Simulation summary

GaMoF6 (No. 148) / derived from the RPA on the spins' coupling (on r2SCAN+U's orbitals) (remark: too small to rank the orders) / EFM − E_AFM for the lowest antiparallel configuration (RPA) 1 meV per magnetic atom